1. ordered Sn$_{0.25}$Si$_{0.75}$ (11$\bar{2}$0) surface (space group R3m, no. 160), d$_{slab}$ = 4.1 Å, hydrogen termination: PET-OMat-S (machine-learned potential) surface energy relative to the bulk and H2 molecules 0.071 J/m²